Calculated properties

With r2SCAN, we obtain for Ta4Ir5Zn [P4/mmm] a rigidity modulus of 102 GPa, a modulus of elasticity in tension of 272 GPa, a lateral contraction ratio ν of 0.33, a crystallographic density D_x of 18.9 g/cc, a bulk modulus −V(∂P/∂V) of 272 GPa and a universal elastic anisotropy index of 0.33.